crystal, symmetry, method, result
Hf-Co-Au compound HfCo2Au, P4/mmm, r2SCAN, unit cell volume (Z = 1) 56.64 Å³; volume per atom 14.16 Å³
Rb2LiAgPo2, P-4m2, r2SCAN+rVV10, unit cell volume 205.4 Å³; number of atoms in the cell 6
MgCoPt2B (magnesium cobalt platinum boride), P4/mmm, LDA, cell volume V (Z = 1) 63.94 Å³
CaY2InN, P4/mmm, HSE06, volume of the conventional unit cell 112.8 Å³; number of formula units Z 1; volume per atom 22.55 Å³
hexagonal Co2Ge, -, WC, unit cell volume 66.64 Å³; number of formula units Z 2
Y3MnInS7, P63, r2SCAN, unit cell volume 520.6 Å³; number of atoms in the cell 24
La-Ni-Pt-In compound La2Ni2Pt5In, P4/mbm, r2SCAN, conventional cell volume 357.0 Å³; number of atoms in the cell 20; volume per atom 17.85 Å³
B1 PbS, -, PBE, unit cell volume 216.3 Å³; number of formula units Z 4; volume per atom 27.04 Å³
Sr-Ni-Pd-Sn compound Sr2Ni3Pd3Sn, P1, r2SCAN+rVV10, unit-cell volume 164.0 Å³; number of formula units Z 1
Fe2Co7Pt3, Cm, PBEsol, cell volume (Z = 2) 286.1 Å³
PdCoO2 delafossite, -, r2SCAN, "unit-cell volume (hexagonal axes, Z = 3) 122.8 Å³"
InGaO3 (indium gallium oxide), Pna21, HSE06, unit cell volume (40 atoms) 477.6 Å³; volume per atom 11.94 Å³